[HSE06] hexagonal lanthana [P-3m1, no. 164], aluminum–strontium defect pair (Al_{La}–Sr_{La}) (remark: shallow levels aren't counted): lowest stable charge = -1 e
[HSE06] HZO [Pc, no. 7], fluorine–silicon defect pair (F_{O}–Si_{Hf}), ordered alloy (remark: some electrons of F_O–Si_Hf(-5) may be the host's own; F_O–Si_Hf(-5) may not be converged; shallow levels aren't counted): lowest stable charge = -5 e
[HSE06] alpha-quartz silica, arsenic–arsenic defect pair (As_{Si}–As_{Si}) (remark: the host may rearrange around As_Si–As_Si(-2); shallow levels aren't counted): lowest stable charge = -2 e